Simulation summary

[DFT-PBE] TiNbNi4Al2 (R-3m): conventional cell volume (hexagonal axes) = 315.7 Å³, number of formula units Z = 3, volume per atom = 13.16 Å³
[DFT (r2SCAN)] magnesium cadmium zinc oxide MgCd₂ZnO₄ (Imma): conventional cell volume (32 atoms) = 360.3 Å³
[DFT-PBEsol] SrTeSe (Cc): conventional cell volume (Z = 4) = 379.3 Å³, volume per atom = 31.60 Å³
[TM] NbWB (Cmcm): conventional cell volume = 153.7 Å³, number of atoms in the cell = 12
[MACE-MPA-0+D3(BJ) (machine-learned potential)] SrAg2SiO3Se (P1): conventional cell volume (8 atoms) = 137.2 Å³, volume per atom = 17.16 Å³
[r2SCAN+rVV10] GeTeS (I2₁2₁2₁): conventional cell volume (Z = 4) = 350.0 Å³
[AM05] W₃Ag intermetallic (P2/m): conventional cell volume = 127.3 Å³, number of formula units Z = 2
[DFT-PBEsol] niobium vanadium oxide Nb₃VO₈ (Cmmm) (remark: not the ground state; doubtful): conventional cell volume = 270.1 Å³, number of atoms in the cell = 24
[WC] lithium silver bismuth chloride LiAg₂BiCl₆ (R3): conventional cell volume (hexagonal axes, 30 atoms) = 701.2 Å³
[hybrid DFT (HSE06)] In₄NPSbAs (I4̄): conventional cell volume (Z = 2) = 399.5 Å³
[DFT (r2SCAN)] iridium gallium phosphide Ir₃Ga₃P₄ (Im3̄m): conventional cell volume (Z = 4) = 608.4 Å³
[DFT (r2SCAN)] francium ruthenium oxide Fr₃Ru₂O₈ (R3̄m): conventional cell volume (hexagonal axes) = 869.3 Å³, number of atoms in the cell = 39
[r2SCAN+rVV10] cesium iron selenide CsFeSe₂ (C2/m): conventional cell volume (Z = 4) = 495.0 Å³
[DFT (r2SCAN)] rubidium potassium lithium antimonide Rb₃K₂LiSb₂ (R3̄m): conventional cell volume (hexagonal axes) = 954.4 Å³, number of formula units Z = 3
[DFT (r2SCAN)] Ir4MgZnHf2 (I4/mmm): conventional cell volume (16 atoms) = 249.8 Å³
[DFT (r2SCAN)] BaWFeP2 (I-4m2): conventional cell volume = 201.3 Å³, number of formula units Z = 2